DFT-LDA predicts that GaPOSe2S in P1 has a volume of the conventional unit cell of 127.0 Å³ and a number of atoms in the cell of 6.
SevenNet-l3i5 (machine-learned potential) predicts that TiCr2Ga6 in C222 has a cell volume of 270.2 Å³ and a number of formula units Z of 2.
r2SCAN meta-GGA predicts that Fe4PdPt in F-43m has a conventional cell volume (Z = 4) of 311.8 Å³.
r2SCAN meta-GGA gives Mg2Zn3Se2Te3 in R3m a cell volume (hexagonal axes) of 834.5 Å³ and a number of formula units Z of 3.
DFT (PBE) gives TmCoZn2As3 in Pnma a conventional cell volume (Z = 4) of 516.3 Å³.
SevenNet-l3i5 (machine-learned potential) gives Y5Sn3 in I4/mcm a conventional cell volume (Z = 4) of 906.7 Å³.
PET-OMat-S (machine-learned potential) predicts that LiPd5PtCd in P4/mmm has a unit cell volume of 124.1 Å³ and a number of formula units Z of 1.
r2SCAN meta-GGA gives ZnInAsTe in R3m a volume of the conventional unit cell (hexagonal axes) of 343.2 Å³ and a number of formula units Z of 3.